## tetragonal La2Rh5C3 (space group P4/mbm)
DFT-r2SCAN results
electrons per atom (filled shells, La 5d): 1.8
band centre from the Fermi level (filled shells, La 5d): -2.75 eV
electrons per atom (filled shells, La 4f): 0.2
band centre from the Fermi level (filled shells, La 4f): -1.88 eV
electrons per atom (filled shells, Rh 4d): 8.1
band centre from the Fermi level (filled shells, Rh 4d): -2.48 eV

## ZrO2-terminated BaZrO3(001) (cubic perovskite type) with a Ta(110) overlayer
r²SCAN+rVV10 results
spacing: 2.10 Å